Simulation summary

We ran HSE06+BSE on La2S2HF (P-6m2, hexagonal) (on the lattice of La2Se2HF) and found that its refractive index at 589 nm with excitons is 2.622.
When LuHI2 (P6_3/mmc, hexagonal) (-0.8% uniaxial strain along [11-20]) is calculated with HSE06+BSE, the refractive index at 589 nm with excitons is 2.591.
We ran HSE06+BSE on ScSr2SbO6 (C2/m, monoclinic) and found that its refractive index at 589 nm with excitons is 2.068.
We ran HSE06+BSE on wurtzite BeSe and found that its refractive index at 589 nm with excitons is 2.579.
When CdK2GeO4 (I-4, tetragonal) is calculated with HSE06+BSE, the refractive index at 589 nm with excitons is 1.905.
When AlGaScN3 (Imm2, orthorhombic) is calculated with HSE06+BSE, the refractive index at 589 nm with excitons is 2.729.
We ran G0W0+BSE on AgCaCoH6 (F-43m) and found that its refractive index at 589 nm with excitons is 2.319.